Simulation summary

Calculations on WSe3 (tungsten triselenide) (space group P-1, No. 2) with revTPSS yield a conventional cell volume (16 atoms) of 365.4 Å³. Calculations on SnGe5SeTe5 (space group Pm) with DFT (PBEsol) yield a conventional cell volume (12 atoms) of 315.8 Å³ and a volume per atom of 26.32 Å³. Calculations on Sc2HfO5 (space group Cmc21, No. 36) with r2SCAN meta-GGA yield a conventional cell volume (32 atoms) of 427.8 Å³. Calculations on BaLaSb (space group I4/mmm, No. 139) with r2SCAN meta-GGA yield a conventional cell volume (Z = 4) of 464.3 Å³. With r2SCAN+U, we obtain for Sr7Cu8TiO16 (space group I4/mmm, No. 139) a conventional cell volume of 818.6 Å³ and a number of formula units Z of 2. Calculations on orthorhombic gadolinium aluminate with r2SCAN, at 300 K with vibrations yield a conventional cell volume of 209.6 Å³ and a number of formula units Z of 4. With SevenNet-0 (machine-learned potential), we obtain for Hf5TaN6 (space group Amm2) a conventional cell volume (24 atoms) of 276.8 Å³. Calculations on Au2SnTe2 (space group R-3m) with r2SCAN+rVV10 yield a conventional cell volume (hexagonal axes, 15 atoms) of 402.6 Å³ and a volume per atom of 26.84 Å³.